| Formula | Symmetry | System | Method | Mean of the two principal surface stresses (tension positive) [N/m] |
|---|---|---|---|---|
| Zr<sub>3</sub>O(0001) slab | #182 | outermost layer half a plane of O, subsurface 3 Zr | r2SCAN meta-GGA | 0.8 |